Computed values

According to r2SCAN, ZrCu2Tl2S4 (C2/m) has a cell volume of 382.2 Å³ and a number of formula units Z of 2.
At the PET-OMat-S (machine-learned potential) level, Mn2Pd2Sr2Si3Ge (C2) shows a cell volume of 361.4 Å³ and a number of atoms in the cell of 20.